First-principles data

According to r²SCAN, the potassium cobalt telluride K$_{3}$Co$_{8}$Te$_{8}$ in P4/mmm, no. 123 has an E$_{f}$ of -0.29 eV/atom.

According to r²SCAN, Ti$_{2}$MoCo intermetallic in P4/mmm, no. 123 has an E$_{f}$ of -0.20 eV/atom.

At the r²SCAN+rVV10 level, ordered MgTe$_{0.25}$Se$_{0.75}$ in R$\bar{3}$m, no. 166 shows an E$_{f}$ of -1.33 eV/atom.

At the PET-MAD-S 1.6 (machine-learned potential) level, CuPt-ordered GaAlAs2 in R3m shows an E$_{f}$ of -0.53 eV/atom.